Cu2 F6 Mg1 in Pnnm was studied in HSE, where its optical dielectric constant equals 2.21, its real part of the refractive index equals 1.49, its double refraction equals 0.062, its sub-bandgap reflectance equals 0.038 and its electronic polarizability equals 7.33 Å³ per formula unit.
Within r²SCAN, B1 Mg1 Ru1 in Fddd is found to have a single-crystal elastic constant C44 of 80.6 GPa, a single-crystal elastic constant C55 of 31.8 GPa and a single-crystal elastic constant C66 of 90.3 GPa.
Within r²SCAN, Au2 Ba2 Mg1 in Ibam is found to have a DOS(EF) (with SOC) of 0.42 per eV per atom.
Within r²SCAN+rVV10, a (1 0 3) slab of Ba5 Bi5 In4 in P4nc is found to have a surface energy of 0.6 J m⁻².
Within r²SCAN, ordered MgS0.5Se0.5 in P-4m2 is found to have a wavenumber of the lowest-lying optical phonon at the Brillouin zone centre (negative if imaginary) of 108.7 cm-1, an orientation-averaged phonon thermal conductivity at 300 K of 20.83 W/mK, a phonon thermal conductivity perpendicular to the c-axis at 300 K of 22.36 W/mK, a phonon thermal conductivity along the c-axis at 300 K of 17.77 W/mK and an isotopically pure lattice thermal conductivity κ_pure at 300 K, averaged over x, y and z of 22.32 W/mK.
BeSiAsP in I212121 was studied in HSE06 with spin–orbit coupling, where its intrinsic S at T = 900 K (DOS scattering model) equals -503 μV K⁻¹.
Ga3VO7 in R3m was studied in r²SCAN, where its net magnetic moment μ equals 0.0 μB/atom.
ordered AlP0.2Sb0.8 in R3m was studied in vdW-DF2, where its K0 equals 45 GPa.
amorphous Si60Y40 oxynitride with 36% N was studied in a learned potential, where its mass density ρm equals 3.841 g/cc, its number density equals 77.142 atoms/nm³ and its cation coordination number (average) equals 5.041.
Within HSEsol, Hg substituting for Cu in a sheet of CuC4N2H4Cl2 (1 in 4) is found to have a theoretical largest spacing between adjacent energy levels near the Fermi level of 2.753 eV, a theoretical ε(lowest unoccupied) − ε(highest occupied) of 2.753 eV, a total spin magnetic moment of the cell of 3 μB and a largest atomic spin magnetic moment of 0.689 μB.
Within r²SCAN, Al1 Fe7 in Im-3m is found to have a D_calc of 7.28 g/cc, an E_compound − E_competing phases of 6 meV atom⁻¹, an energy of cohesion of 4.63 eV per atom and a density of states at the Fermi level of 0.37 per eV per atom.
IrO2(110) (P42/mnm) on a NiSi(111) (Pnma) substrate was studied in r²SCAN+rVV10, where its ideal work of separation equals 3.05 J m⁻², its d_min (film–substrate) equals 1.64 Å and its work function of IrO2 minus that of NiSi equals 1.18 eV.
Within r²SCAN with spin–orbit coupling, F8 Ge1 Sr2 in C2/m is found to have an energy separation of the spin-split valence bands of 0.00 meV, a linear spin-splitting coefficient for holes of 0.00 eV Å, a conduction-band spin splitting of 0.00 meV and a spin-splitting strength α in the conduction band of 0.00 eV Å.
Al2 Bi1 Ti3 in P4/nmm was studied in r²SCAN, where its mean atomic volume equals 20 Å³ per atom.
Ag1 C3 Zr4 in P63/mmc was studied in r²SCAN, where its 4d-projected electron count per Zr site in the occupied bands equals 2.8, its 4d-projected electron count per Ag site in the occupied bands equals 9.8, its EF-referenced center of mass of the occupied Ag 4d partial DOS equals -5.06 eV, its 2p-projected electron count per C site in the occupied bands equals 3.3 and its EF-referenced center of mass of the occupied C 2p partial DOS equals -3.05 eV.
FeIBr in P-1 was studied in r²SCAN+U+rVV10, where its conduction-band effective mass equals 26.00 mₑ.
Within GGA-PBEsol, Ga2 Pd3 Sn1 Sr3 in Imm2 is found to have a mean atomic volume of 22 Å³ per atom.
A sheet of Ca2 I6 Mn1 in P-31m (2-layer stack) was studied in LDA, where its net magnetic moment μ equals 0.6 μB/atom.
Ag1 C2 O2 in P21/c was studied in r²SCAN+rVV10, where its rate of change of the band gap with pressure equals -3.4 meV/GPa, its theoretical dE_g/d ln V equals 0.14 eV, its theoretical volume deformation potential of the minimum direct band gap equals -3.12 eV and its hydrostatic bulk modulus equals 41.5 GPa.
P2 S7 in P-1 was studied in r²SCAN+rVV10, where its mean atomic volume equals 24 Å³ per atom.
The (1-11) surface of Sb16Se21S3 in P-1 (ending in 4 Se over 3 Se) was studied in r²SCAN+rVV10, where its Δz of surface Se (positive away from the slab center) equals -0.19 Å.
Within r²SCAN, HfNb2Mo8 in C2/m is found to have a 5d-projected electron count per Hf site in the occupied bands of 3.0, an EF-referenced center of mass of the occupied Hf 5d partial DOS of -2.15 eV, a 4d-projected electron count per Nb site in the occupied bands of 4.2, an EF-referenced center of mass of the occupied Nb 4d partial DOS of -2.25 eV, a 4d-projected electron count per Mo site in the occupied bands of 5.2 and an EF-referenced center of mass of the occupied Mo 4d partial DOS of -2.41 eV.
Ru4 Sc3 V1 in P4/mmm was studied in r²SCAN, where its 3d-projected electron count per Sc site in the occupied bands equals 1.8, its EF-referenced center of mass of the occupied Sc 3d partial DOS equals -1.95 eV, its 3d-projected electron count per V site in the occupied bands equals 3.7, its EF-referenced center of mass of the occupied V 3d partial DOS equals -2.50 eV, its 4d-projected electron count per Ru site in the occupied bands equals 7.5 and its EF-referenced center of mass of the occupied Ru 4d partial DOS equals -2.13 eV.
A (0001) slab of B1 Ge2 Mn6 in P-62m (Mn3B termination above Mn3Ge2) was studied in r²SCAN, where its electron work function equals 3.3 eV.